First-principles data

Compound & Symmetry & Method & Result \\
\hline
CdZnSe$_2$ & P3m1 & PET-OMat-S (machine-learned potential) & cell volume 106.8 Å³; number of formula units Z 1 \\
Li$_2$ClF & P4/mmm & PET-OMAD-S (machine-learned potential) & conventional cell volume (4 atoms) 50.89 Å³ \\
CoSbS & P2$_1$3 & MACE-MPA-0+D3(BJ) (machine-learned potential) & unit cell volume 193.4 Å³; number of formula units Z 4 \\
SrCaRh$_2$Sn$_2$ & Imma & r2SCAN+D3(BJ)-ATM & volume of the conventional unit cell 580.7 Å³; number of formula units Z 4; volume per atom 24.19 Å³ \\
ordered TiS$_{1.5}$Te$_{0.5}$ & P3m1 & r2SCAN+rVV10 & volume of the conventional unit cell 127.4 Å³; number of atoms in the cell 6 \\
NiCu$_2$ & I4/mmm & rev-vdW-DF2 & unit cell volume (6 atoms) 68.63 Å³ \\
ScGa & P21/m & HSE06 & unit-cell volume 80.46 Å³; number of atoms in the cell 4 \\
NaK3ZrSe2S2 & Cmm2 & LDA & cell volume V 868.8 Å³; number of atoms in the cell 18 \\